Simulation summary

When Cu2ZnIn2Se2S3 [#8] is calculated with SCAN+rVV10 (remark: doubtful: it includes the strain energy of another functional's geometry), the ΔH_mix relative to Cu2ZnIn2S5 (Cm) and Cu2ZnIn2Se5 (Cm) is 3.139 meV per atom.